Calculated properties

gate stack of 3.2 nm HfO2 on 1.6 nm SiO2 with isolated Zr dopants in the HfO2
functional: HSE06
Eb: 0.000 eV